Crystal	Space group	Functional	Result
RuAl₅	P4/mmm	r²SCAN	volume of the unit cell (6 atoms) 91.14 Å³
W₃NbMo₂Pt₂	I2₁2₁2₁	PET-OMAD-S (machine-learned potential)	volume of the unit cell (32 atoms) 496.8 Å³
K2MgSnTe4	I-42m	HSE06	volume of the unit cell (Z = 2) 560.5 Å³; volume per atom 35.03 Å³
PbSi₄C₇	Amm2	r2SCAN+rVV10	volume of the unit cell (Z = 2) 350.7 Å³
CsPoF₅	P4mm	PBEsol	volume of the unit cell 167.0 Å³; number of formula units Z 1; volume per atom 23.86 Å³
V₅Si	Cmmm	PBEsol	volume of the unit cell 153.1 Å³; number of formula units Z 2; volume per atom 12.76 Å³
rock salt potassium iodide	-	MS2	volume of the unit cell 356.0 Å³; number of formula units Z 4
Mo3Al	Pm-3m	PBE	volume of the unit cell (Z = 1) 62.29 Å³